Computed values

| Compound | Symmetry | Functional | Result |
|---|---|---|---|
| La3ZrIn12 | P4/mmm | DFT-r2SCAN | modulus of rigidity 29.4 GPa; Young's modulus 75.7 GPa; lateral contraction ratio ν 0.29; D_calc 7.57 g/cm³; hydrostatic bulk modulus 59.4 GPa; elastic anisotropy index Aᵁ 0.00 |
| NaBaAlTeO6 | F-43m | DFT-r2SCAN | modulus of rigidity 101 GPa; Young's modulus 252 GPa |
| U2Pt3Al | C2/m | DFT-r2SCAN | modulus of rigidity 36 GPa; Young's modulus 99 GPa |
| Y5Sb4Te | Immm | r2SCAN+rVV10 | modulus of rigidity 41.9 GPa; Young's modulus 104 GPa; lateral contraction ratio ν 0.24; D_calc 5.97 g/cm³; hydrostatic bulk modulus 66.3 GPa; elastic anisotropy index Aᵁ 1.1 |
| BaZnIn3 | I4mm | DFT-r2SCAN | modulus of rigidity 25.2 GPa; Young's modulus 63.4 GPa; lateral contraction ratio ν 0.26; D_calc 6.63 g/cm³; hydrostatic bulk modulus 43.3 GPa; elastic anisotropy index Aᵁ 0.51 |
| Ba4RhAg2 | C2/m | DFT-r2SCAN | modulus of rigidity 9.3 GPa; Young's modulus 24.3 GPa; lateral contraction ratio ν 0.30; D_calc 5.31 g/cm³; hydrostatic bulk modulus 18.4 GPa; elastic anisotropy index Aᵁ 1.1 |
| CuZrF6·4H2O | P2_1/c | r2SCAN+rVV10 | modulus of rigidity 15.7 GPa; Young's modulus 38.2 GPa; lateral contraction ratio ν 0.21; D_calc 2.90 g/cm³; hydrostatic bulk modulus 19.0 GPa; elastic anisotropy index Aᵁ 2.1 |
| Ta3Ru4Zn | P4/mmm | DFT-r2SCAN | modulus of rigidity 111 GPa; Young's modulus 292 GPa; lateral contraction ratio ν 0.31; D_calc 13.9 g/cm³; hydrostatic bulk modulus 260 GPa; elastic anisotropy index Aᵁ 0.14 |
| Li3Sr2C6O6N6F | P6_3/m | DFT-r2SCAN | modulus of rigidity 32.0 GPa; Young's modulus 83.5 GPa; lateral contraction ratio ν 0.30; D_calc 3.14 g/cm³; hydrostatic bulk modulus 68.7 GPa; elastic anisotropy index Aᵁ 3.0 |
| Zn(NH2)F | Pmm2 | r2SCAN+rVV10 | modulus of rigidity 11 GPa; Young's modulus 32 GPa |
| PrAu2In | Fm-3m | DFT-r2SCAN | modulus of rigidity 16.7 GPa; Young's modulus 47.2 GPa; lateral contraction ratio ν 0.41; D_calc 11.9 g/cm³; hydrostatic bulk modulus 90.2 GPa; elastic anisotropy index Aᵁ 0.00 |
| LaAlSi2 | P-3m1 | DFT-r2SCAN | modulus of rigidity 41.1 GPa; Young's modulus 105 GPa; lateral contraction ratio ν 0.28; D_calc 4.24 g/cm³; hydrostatic bulk modulus 78.8 GPa; elastic anisotropy index Aᵁ 0.71 |